Computed values

Calculations on LaCo<sub>5</sub> [#74] with r2SCAN yield a DOS at E<sub>F</sub> of 0.78 per eV per atom.
With r2SCAN, we obtain for Zr2MnGa2 [P4/mbm] a DOS at E<sub>F</sub> of 0.87 per eV per atom.
Calculations on Ca6ZnGa3 [P21/m] with r2SCAN yield a DOS at E<sub>F</sub> of 0.32 per eV per atom.
Calculations on Ir2In3 [Immm] with r2SCAN yield a DOS at E<sub>F</sub> of 0.39 per eV per atom.
With r²SCAN+rVV10, we obtain for Sm2Te5 [Cmcm] a DOS at E<sub>F</sub> of 0.16 per eV per atom.
Calculations on MgMnAsO6 [P-31c] with r²SCAN+U yield a DOS at E<sub>F</sub> of 0.37 per eV per atom.
Calculations on YAg<sub>8</sub>In<sub>3</sub> [#156] with r2SCAN yield a DOS at E<sub>F</sub> of 0.22 per eV per atom.
Calculations on La4CoAu3 [P4/mmm] with r2SCAN yield a DOS at E<sub>F</sub> of 0.83 per eV per atom.
With r2SCAN, we obtain for HfZrRu<sub>2</sub> [#123] a DOS at E<sub>F</sub> of 0.20 per eV per atom.
With r2SCAN, we obtain for Au<sub>6</sub>Zn<sub>7</sub> [#166] a DOS at E<sub>F</sub> of 0.24 per eV per atom.
With r2SCAN, we obtain for La<sub>6</sub>In<sub>5</sub>Bi [#71] a DOS at E<sub>F</sub> of 0.71 per eV per atom.
With r2SCAN, we obtain for HfZr<sub>12</sub>In<sub>3</sub> [#123] a DOS at E<sub>F</sub> of 0.93 per eV per atom.